{"compound": "tetragonal ordered MgS0.5Te0.25Se0.25", "space_group": "P-4m2, #115", "method": "DFT-PBEsol", "volume of the unit cell (16 atoms) [Å³]": 413.4}
{"compound": "orthorhombic HfMoO4", "space_group": "Cmmm, #65", "method": "DFT-r2SCAN", "unit-cell volume [Å³]": 144.4, "number of atoms in the cell": 12}
{"compound": "hexagonal Ba5Zn3Ga2Pb", "space_group": "P-6m2, #187", "method": "DFT-r2SCAN", "volume of the conventional unit cell (Z = 1) [Å³]": 349.0}
{"compound": "hexagonal TiCoSi", "space_group": "P-62m, #189", "method": "PET-MAD-S 1.6 (machine-learned potential)", "unit cell volume [Å³]": 114.6, "number of atoms in the cell": 9}